DFT-LDA predicts that cubic Ti₄C₃N (space group No. 221) has a DOS near EF (about ±0.4 eV) of 0.256 states/eV per atom.

r2SCAN meta-GGA gives Nb substituting for Sc in tetragonal ScAg₂Sb (space group No. 123) (1 out of 8) a DOS near EF (about ±0.4 eV) of 0.330 states/eV per atom.

HSE06 hybrid DFT gives a neutral Pt vacancy in tetragonal RuPt₄ (space group No. 87) (30-atom supercell) a DOS near EF (about ±0.4 eV) of 0.861 states/eV per atom.

r2SCAN meta-GGA predicts that tetragonal La₂Cu₂S₅ (space group No. 84) has a DOS near EF (about ±0.4 eV) of 0.330 states/eV per atom.

r2SCAN meta-GGA gives As substituting for Ge (site 1 of 3) in orthorhombic Sr₂PdNi₃Ge₄ (space group No. 21) (1 out of 12) a DOS near EF (about ±0.4 eV) of 0.549 states/eV per atom.

HSE12s predicts that Al5Te6 (space group C2/m) (on the lattice of In5Te6) has a DOS near EF (about ±0.4 eV) of 0.252 states/eV per atom.

HSE06 hybrid DFT predicts that neutral antisite I on the Yb sublattice in tetragonal YbBi₂O₄I (space group No. 123) (32-atom supercell) has a DOS near EF (about ±0.4 eV) of 0.257 states/eV per atom.

HSE06 hybrid DFT gives Ru substituting for Co in monoclinic Fe₆Co₂PdNi₃ (space group No. 10) (1 out of 4) a DOS near EF (about ±0.4 eV) of 0.418 states/eV per atom, a spin polarization near EF of -44.53 %, a M_tot per cell of 47.79 μB and a largest atomic spin magnetic moment of 3.308 μB.